{"formula": "Pb2SeO4F2", "sg": "C2/c", "xc": "r2SCAN+rVV10", "cell volume V [Å³]": 535.4, "number of formula units Z": 4}
{"formula": "NbTi2Zr", "sg": "Pbcm", "xc": "DFT (r2SCAN)", "cell volume V [Å³]": 1213, "number of formula units Z": 16}
{"formula": "ZnYRbSe3", "sg": "Cmcm", "xc": "r2SCAN+rVV10", "cell volume V (Z = 4) [Å³]": 672.2}
{"formula": "Pb2UCoO6", "sg": "Fm-3m", "xc": "DFT-PBEsol", "remark": "doubtful", "cell volume V (40 atoms) [Å³]": 540.5, "volume per atom [Å³]": 13.51}
{"formula": "AlInP2", "sg": "Pmn21", "xc": "DFT-PBEsol", "cell volume V [Å³]": 182.0, "number of formula units Z": 2}
{"formula": "InPdMg", "sg": "F-43m", "xc": "DFT (r2SCAN)", "cell volume V (12 atoms) [Å³]": 252.7, "volume per atom [Å³]": 21.06}
{"formula": "C5FeSe5", "sg": "C2/c", "xc": "r2SCAN+rVV10", "cell volume V [Å³]": 1082, "number of formula units Z": 4, "volume per atom [Å³]": 24.58}
{"formula": "ordered AgCl0.5Br0.5", "sg": "R-3m", "xc": "revPBE+D3(BJ)", "cell volume V (hexagonal axes) [Å³]": 265.9, "number of atoms in the cell": 12}
{"formula": "InLi", "sg": "R-3m", "xc": "PBE+D3", "cell volume V (hexagonal axes, 6 atoms) [Å³]": 125.5, "volume per atom [Å³]": 20.92}
{"formula": "ThSbTe", "sg": "P4/nmm", "xc": "r2SCAN+rVV10", "cell volume V [Å³]": 178.9, "number of atoms in the cell": 6, "volume per atom [Å³]": 29.81}
{"formula": "IrTa2", "sg": "I4/mcm", "xc": "DFT-PBE", "cell volume V (12 atoms) [Å³]": 211.4}
{"formula": "ZrGe2", "sg": "P6222", "xc": "rSCAN", "cell volume V (9 atoms) [Å³]": 161.7}
{"formula": "InNb2B3", "sg": "Cmcm", "xc": "DFT (r2SCAN)", "cell volume V (24 atoms) [Å³]": 303.8, "volume per atom [Å³]": 12.66}
{"formula": "SbSi31O64", "sg": "C2", "xc": "DFT (r2SCAN)", "cell volume V [Å³]": 2794, "number of formula units Z": 2}
{"formula": "Sc2InAl", "sg": "P4/mmm", "xc": "vdW-DF-cx", "cell volume V [Å³]": 82.32, "number of formula units Z": 1}
{"formula": "Rb2SiF6", "sg": "Fm-3m", "xc": "r2SCAN+rVV10", "cell volume V (Z = 4) [Å³]": 571.3}
{"formula": "BaSc2Se4O12", "sg": "P-1", "xc": "DFT (r2SCAN)", "cell volume V [Å³]": 301.3, "number of formula units Z": 1, "volume per atom [Å³]": 15.86}
{"formula": "PbGe2Cl6", "sg": "C2/m", "xc": "rev-vdW-DF2", "cell volume V (Z = 2) [Å³]": 580.6, "volume per atom [Å³]": 32.26}
{"formula": "Na3LiSe4", "sg": "Amm2", "xc": "HSE12s", "cell volume V [Å³]": 471.7, "number of atoms in the cell": 16}
{"formula": "PtCrB", "sg": "Cmcm", "xc": "DFT (r2SCAN)", "cell volume V [Å³]": 135.6, "number of atoms in the cell": 12}
{"formula": "NiMnF4", "sg": "Cmmm", "xc": "DFT-PBEsol", "cell volume V (Z = 2) [Å³]": 141.2}
{"formula": "rock-salt NaF", "xc": "PET-OMat (a learned potential that was trained on PBE), at its own relaxed structure and not DFT's", "cell volume V (8 atoms) [Å³]": 103.4}
{"formula": "YAl5N6", "sg": "P-3m1", "xc": "PET-OMAD-S (machine-learned potential)", "cell volume V (12 atoms) [Å³]": 111.0}
{"formula": "YAgOSe", "sg": "R-3m", "xc": "AM05", "cell volume V (hexagonal axes, 24 atoms) [Å³]": 434.9}